DFT results

NaMoF6 in No. 225
functional: PBEsol
conventional cell volume: 581.2 Å³
number of atoms in the cell: 32
volume per atom: 18.16 Å³

HfVAt6 in P-31m
functional: r2SCAN+rVV10
conventional cell volume: 319.8 Å³
number of formula units Z: 1

PdPt3Al8 in No. 221
functional: r2SCAN
conventional cell volume (Z = 1): 205.3 Å³

Ag2PdCl4 in No. 130
functional: r2SCAN
conventional cell volume (28 atoms): 658.6 Å³

WC in No. 225
functional: PBEsol
conventional cell volume: 82.18 Å³
number of atoms in the cell: 8
volume per atom: 10.27 Å³

TaNb2C3 in No. 193
functional: r2SCAN
conventional cell volume: 268.1 Å³
number of formula units Z: 4

RbPb2NpCl8 in Pmmm
functional: r2SCAN+rVV10
conventional cell volume: 344.5 Å³
number of formula units Z: 1

Pd5AgAu2 in No. 65
functional: r2SCAN+rVV10
conventional cell volume: 249.1 Å³
number of atoms in the cell: 16